We ran r²SCAN+U on Ni$_6$CrO$_8$ [Fm$\bar{3}$m] (remark: the magnetic order is undecided) and found that its net moment is 0.13 μB per atom.
When Cs20BiAs3S16F8 [P1] is calculated with HSEsol, the net moment is 0.00 μB per atom.
We ran r²SCAN+U on Bi24Cu7FeO48 [C2] (remark: the magnetic order is undecided) and found that its net moment is 0.04 μB per atom.
We ran HSE06 hybrid DFT on HfGe$_2$Si [I$\bar{4}$2d] and found that its net moment is 0.00 μB per atom.